DFT results

At the r²SCAN level, orthorhombic La$_{2}$Rh$_{2}$Zn (space group Immm, #71) shows a resistivity times mean free path along worst axis of 16.1 ×10⁻¹⁶ Ω m². At the r2SCAN+rVV10 level, monoclinic Co$_{3}$NiSe$_{8}$ (space group C2/m, #12) shows a resistivity times mean free path along worst axis of 27.3 ×10⁻¹⁶ Ω m². At the r²SCAN level, monoclinic Pt$_{2}$Sb$_{3}$Sn (space group Pm, #6) shows a resistivity times mean free path along worst axis of 63.7 ×10⁻¹⁶ Ω m². At the r²SCAN level, orthorhombic Au$_{4}$Y$_{3}$Zn$_{2}$ (space group Amm2, #38) shows a resistivity times mean free path along worst axis of 19.6 ×10⁻¹⁶ Ω m². At the r²SCAN level, CaZr4Rh5 (space group P4/mmm) shows a resistivity times mean free path along worst axis of 14.6 ×10⁻¹⁶ Ω m². According to r²SCAN, tetragonal B$_{2}$CrRh$_{5}$Sc$_{2}$ (space group P4/mbm, #127) has a resistivity times mean free path along worst axis of 45.3 ×10⁻¹⁶ Ω m². At the r²SCAN level, CaCoIn5 (space group P4/mmm) shows a resistivity times mean free path along worst axis of 26.7 ×10⁻¹⁶ Ω m². At the r²SCAN level, orthorhombic Cu$_{5}$Si$_{2}$Sr (space group Immm, #71) shows a resistivity times mean free path along worst axis of 15.6 ×10⁻¹⁶ Ω m². According to r²SCAN, MgPt4Zn8 (space group I4/mmm) has a resistivity times mean free path along worst axis of 17.9 ×10⁻¹⁶ Ω m². According to r²SCAN, orthorhombic Ca$_{2}$S$_{3}$Y (space group Immm, #71) has a resistivity times mean free path along worst axis of 24.9 ×10⁻¹⁶ Ω m². At the r2SCAN+rVV10 level, K2CuCrS4 (space group Fddd) shows a resistivity times mean free path along worst axis of 626 ×10⁻¹⁶ Ω m² and a spin polarisation of current of 100 %. According to r2SCAN+rVV10, K3Sc2HfTe6 (space group C2/m) has a resistivity times mean free path along worst axis of 181 ×10⁻¹⁶ Ω m².